According to DFT-HSE06, BeSi4O9 (space group P-1) has a ΔE_f of -2.90 eV/atom.
At the rev-vdW-DF2 level, W3S2Se4 (space group P3m1) shows a ΔE_f of -0.67 eV/atom.
At the DFT-r2SCAN level, Ta4WS8 (space group P6_3/mmc) shows a ΔE_f of -1.13 eV/atom.
According to SCAN, NiTi (space group P31m) (remark: doubtful: it includes the strain energy of another functional's geometry) has a ΔE_f of -0.44 eV/atom. In experiments on NiTi (phase not stated), the formation enthalpy is -67 kJ/mol (298 K).
At the DFT-PBEsol level, HfTi2 (space group P-6m2) shows a ΔE_f of 0.07 eV/atom.
According to DFT (LDA), Be2CuGaTe4 (space group I-42m) has a ΔE_f of -0.29 eV/atom.
According to vdW-DF3-opt1, SrCl2 (space group P6_3/mmc) has a ΔE_f of -2.63 eV/atom. Experiment gives SrCl2 (Fm-3m) a formation enthalpy of -828.4 kJ/mol (298 K).
At the DFT-r2SCAN level, hexagonal perovskite Ba5Nb4O15 shows a ΔE_f of -3.21 eV/atom.
According to DFT-r2SCAN, Sc5IrGa4 (space group P4/mmm) has a ΔE_f of -0.74 eV/atom.
At the DFT-HSE06 level, ordered Sr0.25Ca0.75Se2 (space group P2) shows a ΔE_f of -1.40 eV/atom.
At the DFT-HSE06 level, Nb6MgPd3 (space group Amm2) shows a ΔE_f of -0.27 eV/atom.
According to r²SCAN+rVV10, MnSn4 (space group I4/mmm) (without spin polarization) has a ΔE_f of 0.21 eV/atom.